{"compound": "Ca2MnIrO6", "space_group": "#11", "method": "r²SCAN+U shifted to the HSE06 gap", "refractive index at 589 nm (at 43° from a)": 1.44, "refractive index at 589 nm (at 45° from c)": 2.91, "refractive index at 589 nm (along b)": 2.58}
{"compound": "CuPtSbS3", "space_group": "P212121", "method": "r²SCAN shifted to the HSE06 gap", "refractive index at 589 nm (along a)": 4.00, "refractive index at 589 nm (along b)": 4.35, "refractive index at 589 nm (along c)": 4.19}
{"compound": "Ba10CuZn4W5O30", "space_group": "#12", "method": "r²SCAN shifted to the HSE06 gap", "refractive index at 589 nm (at 54° from c)": 2.05, "refractive index at 589 nm (at 26° from a)": 2.08, "refractive index at 589 nm (along b)": 2.08}
{"compound": "Rb2TiF6", "space_group": "#186", "method": "r²SCAN shifted to the HSE06 gap", "refractive index at 589 nm (across c)": 1.52, "refractive index at 589 nm (along c)": 1.51}
{"compound": "NaEu(SO4)2", "space_group": "P21/m", "method": "r²SCAN shifted to the HSE06 gap", "refractive index at 589 nm (nearly perpendicular to the ac plane)": 1.67, "refractive index at 589 nm (at 40° from c)": 1.77, "refractive index at 589 nm (at 47° from a)": 1.88}
{"compound": "Sc3(SeO3)4F", "space_group": "#173", "method": "r²SCAN shifted to the HSE06 gap", "refractive index at 589 nm (across c)": 1.90, "refractive index at 589 nm (along c)": 1.94}
{"compound": "Ba2As3", "space_group": "#14", "method": "r²SCAN+rVV10 shifted to the HSE06 gap", "refractive index at 589 nm (at 32° from c)": 3.58, "refractive index at 589 nm (at 33° from a)": 3.64, "refractive index at 589 nm (along b)": 4.06}
{"compound": "C13H12Br2N4OPb", "space_group": "P-1", "method": "r²SCAN+rVV10 shifted to the HSE06 gap", "refractive index at 589 nm (at 41° from b)": 1.74, "refractive index at 589 nm (at 24° from a)": 2.03, "refractive index at 589 nm (at 38° from c)": 2.26}
{"compound": "Na2Ce(CO3)(PO4)", "space_group": "#11", "method": "r²SCAN+U shifted to the HSE06 gap", "refractive index at 589 nm (along b)": 1.52, "refractive index at 589 nm (along a)": 1.57, "refractive index at 589 nm (along c)": 1.59}
{"compound": "RbAc2NpO6(O2)", "space_group": "#10", "method": "r²SCAN shifted to the HSE06 gap", "refractive index at 589 nm (at 19° from a)": 2.13, "refractive index at 589 nm (along b)": 2.14, "refractive index at 589 nm (at 27° from c)": 2.17}
{"compound": "C11H10Cl4N2Pd", "space_group": "#2", "method": "r²SCAN+rVV10 shifted to the HSE06 gap", "refractive index at 589 nm (at 46° from c)": 1.61, "refractive index at 589 nm (at 24° from b)": 2.03, "refractive index at 589 nm (at 41° from a)": 2.15}
{"compound": "C17H17BrClNO3", "space_group": "P-1", "method": "r²SCAN+rVV10 shifted to the HSE06 gap", "refractive index at 589 nm (at 20° from a)": 1.77, "refractive index at 589 nm (at 30° from c)": 1.78, "refractive index at 589 nm (at 50° from b)": 1.83}